ordered Ga0.75Al0.25N [Pm, #6] was studied in derived from G₀W₀@HSE06, where its G0W0 correction to the HSE06 band gap equals 0.71 eV.